Formula & Symmetry & Theory & Result \\
\hline
3R-NbS2 & R3m & optB88-vdW & lowest zone-center optical phonon frequency (negative if imaginary) 207.6 cm^-1 \\
Rb3Ce2PuS6 & No. 12 & r²SCAN+rVV10 & hole effective mass along b 34 m_0 \\